Calculated properties

| formula | space group | theory | result |
|---|---|---|---|
| Ag(AsF6)F | Imma | DFT-r2SCAN | mean spins with what they induce (Ag) 1 μB |
| AlAs1−xPx (x = 0.625)/AlAs heterostructure on GaAs(001) | - | HSE06 + SOC | electron barrier from the first layer into the second 0.279 eV; hole barrier from the first layer into the second -0.203 eV; calculated first layer's gap 1.895 eV; calculated second layer's gap 1.971 eV |